DFT results

PBEsol gives LaCo₂SnSi in I4mm (at the lattice parameters of LaCo₂SiGe) a frequency of the lowest Γ-point optical mode (negative values denote imaginary frequencies) of 149.7 cm^-1.
r2SCAN predicts that the (310) surface of LuMn4Si2 in P42/mnm has an E_surf of 1.81 J/m^2.
r2SCAN with HSE06 band edges gives lithium at the calcium position in Ca₄GeP₄ in P4₂/nmc (optimal growth conditions for forming the defect) (remark: further charges may be stable) a defect formation enthalpy with the Fermi energy at midgap of 1.51 eV.
r2SCAN+U gives CsK2V3F12 in P-1 an atomic volume of 17.2 Å3/atom.
r2SCAN gives SrPd₂Zn in R-3m a G-modulus of 35.7 GPa, a modulus of elasticity in tension of 94.5 GPa, a lateral contraction ratio ν of 0.32, a density of 7.90 g/cm³, a bulk modulus of elasticity of 88.9 GPa and a universal anisotropy index A^U of 0.34.
r2SCAN+U predicts that CuMgMn₄O₈ in P1 has an electron occupation of the 3d subshell per copper atom of 9.2, a VBM-referenced center of mass of the occupied Cu 3d partial DOS of -3.76 eV, an electron occupation of the 3d subshell per manganese atom of 4.9, a VBM-referenced center of mass of the occupied Mn 3d partial DOS of -3.82 eV, an electron occupation of the 2p subshell per oxygen atom of 5.1 and a VBM-referenced center of mass of the occupied O 2p partial DOS of -3.90 eV.
r2SCAN with HSE06 band edges gives phosphorus at the oxygen position in monoclinic ZrO₂ in P2₁/c (4e site, x = 0.43, y = 0.17, z = 0.66, in the growth limit that most favours the defect) (remark: further charges may be stable) a formation energy (charge +3, Fermi level at VBM) of -5.19 eV, a formation energy (charge +2, Fermi level at VBM) of -2.01 eV, a formation energy (charge +1, Fermi level at VBM) of 0.59 eV, a formation energy (charge 0, Fermi level at VBM) of 4.18 eV and a formation energy (charge -1, Fermi level at VBM) of 7.35 eV.
r2SCAN predicts that CaAgBiF₆ in P4₂nm has a density of 5.03 g/cm³.
r2SCAN+rVV10 gives ScHf₃ in P6₃/mmc an interfacial adhesion work W_adh with Mg(0001) at the r²SCAN+rVV10 level of 2.64 J/m^2, a Mg(0001) interface energy σ_int from r2SCAN+rVV10 of 0.12 J/m^2 and a wetting ratio with the magnesium (0001) surface calculated using r2SCAN with the rVV10 van der Waals correction of 1.863.
r2SCAN predicts that La₂NiRh₃Sb₄ in P-4m2 has a total DOS at the Fermi energy calculated with SOC of 0.62 per eV per atom.
PBEsol predicts that Hf₂PdO in Cmcm has an electronic DOS in a window of about ±0.2 eV centered on the Fermi energy of 0.313 states/eV per atom.
r2SCAN gives Sc4C2Se in Cmcm a Vzz(C) of 0.40 ×10²¹ V/m², a quadrupole asymmetry parameter for carbon of 0.09, a Vzz(Se) of -8.12 ×10²¹ V/m² and a quadrupole asymmetry parameter for selenium of 0.24.